First-principles data

Task: estimate the r²SCAN+U and PBEsol+U result for HfV₃S₆ [No. 182] (remark: has imaginary modes).
Answer: high-frequency dielectric constant 15.3, refractive index 3.91, birefringence δ 0.809, sub-bandgap reflectance 0.351, electronic polarizability volume 37.2 Å³ per formula unit and wavenumber of the highest-lying longitudinal polar phonon 403 cm⁻¹

Task: estimate the HSE06 result for NiPNO₅ [No. 31].
Answer: high-frequency dielectric constant 2.77, refractive index 1.66, birefringence δ 0.118, sub-bandgap reflectance 0.062 and electronic polarizability volume 9.79 Å³ per formula unit

Q: What does r2SCAN give for Bi₂Pd₂O₇ [No. 227] (remark: has imaginary modes)?
A: The high-frequency dielectric constant is 10.7, the refractive index is 3.27, the birefringence δ is 0.000, the sub-bandgap reflectance is 0.283, the electronic polarizability volume is 25.5 Å³ per formula unit and the wavenumber of the highest-lying longitudinal polar phonon is 599 cm⁻¹.

Task: estimate the r²SCAN+U and HSE06 result for YCrO₄ [No. 88].
Answer: high-frequency dielectric constant 4.63, ionic permittivity 11.3, refractive index 2.15, birefringence δ 0.068, sub-bandgap reflectance 0.133 and electronic polarizability volume 9.20 Å³ per formula unit

Q: What does r2SCAN give for Ba₃Bi₂O₆ [No. 2]?
A: The high-frequency dielectric constant is 4.01, the ionic permittivity is 14.7, the refractive index is 2.00, the birefringence δ is 0.069, the sub-bandgap reflectance is 0.112 and the electronic polarizability volume is 27.6 Å³ per formula unit.

Task: estimate the HSE06 result for Ga₅As₃Se₃ [No. 25].
Answer: high-frequency dielectric constant 8.43, refractive index 2.90, birefringence δ 0.030, sub-bandgap reflectance 0.238 and electronic polarizability volume 44.2 Å³ per formula unit

Task: estimate the HSE06 result for GaSe [No. 12].
Answer: high-frequency dielectric constant 6.72, refractive index 2.59, birefringence δ 0.338, sub-bandgap reflectance 0.197 and electronic polarizability volume 7.73 Å³ per formula unit
Experimentally, GaSe (phase not stated) has an electronic permittivity of 7.443 (high frequency), a refractive index of 3 (at 514 nm, coarsely rounded value) and a size of the birefringence of 0.35 (single crystal, approximate).

Task: estimate the r2SCAN result for Tb(SeO₃)Cl [No. 62].
Answer: high-frequency dielectric constant 3.19, ionic permittivity 5.19, refractive index 1.79, birefringence δ 0.101, sub-bandgap reflectance 0.079 and electronic polarizability volume 11.3 Å³ per formula unit

Q: What does HSE06 give for Ag2ZnMnO4 [P2/m]?
A: The high-frequency dielectric constant is 6.68, the refractive index is 2.58, the birefringence δ is 0.220, the sub-bandgap reflectance is 0.195 and the electronic polarizability volume is 15.0 Å³ per formula unit.

Q: What does r²SCAN and r²SCAN+rVV10 give for Sn(PF₆)F [No. 1]?
A: The high-frequency dielectric constant is 2.51, the ionic permittivity is 11.8, the refractive index is 1.58, the birefringence δ is 0.017, the sub-bandgap reflectance is 0.051 and the electronic polarizability volume is 8.85 Å³ per formula unit.

Task: estimate the r²SCAN and r²SCAN+rVV10 result for Ag₂(NH₃)₄SO₄ [No. 114].
Answer: high-frequency dielectric constant 2.83, ionic permittivity 2.56, refractive index 1.68, birefringence δ 0.126, sub-bandgap reflectance 0.065 and electronic polarizability volume 19.8 Å³ per formula unit
Experiment gives it a refractive index of 1.6899 (single crystal, along c, 293 K).

Q: What does HSE06 give for Ag2BO2F [Cmcm]?
A: The high-frequency dielectric constant is 3.13, the refractive index is 1.77, the birefringence δ is 0.049, the sub-bandgap reflectance is 0.077 and the electronic polarizability volume is 8.89 Å³ per formula unit.

Q: What does r2SCAN give for ZnInAlSe₄ [No. 82]?
A: The high-frequency dielectric constant is 6.16, the lowest zone-center optical phonon frequency is 74 cm⁻¹, the max. Gamma-point phonon frequency (incl. LO/TO splitting) is 380 cm⁻¹ and the average frequency of the IR-active modes is 136 cm⁻¹.

Task: estimate the r²SCAN and HSE06 result for YbTaO₄ [No. 15].
Answer: high-frequency dielectric constant 4.19, ionic permittivity 14.0, refractive index 2.05, birefringence δ 0.109, sub-bandgap reflectance 0.118 and electronic polarizability volume 8.77 Å³ per formula unit

Q: What does r²SCAN+U and HSE06 give for CaCrP₂O₇ [No. 2]?
A: The high-frequency dielectric constant is 2.79, the ionic permittivity is 4.48, the refractive index is 1.67, the birefringence δ is 0.029, the sub-bandgap reflectance is 0.063 and the electronic polarizability volume is 11.9 Å³ per formula unit.

Task: estimate the r²SCAN and r²SCAN+rVV10 result for TlGeS₂ [No. 62].
Answer: high-frequency dielectric constant 7.16, ionic permittivity 20.7, refractive index 2.68, birefringence δ 0.068, sub-bandgap reflectance 0.208 and electronic polarizability volume 16.3 Å³ per formula unit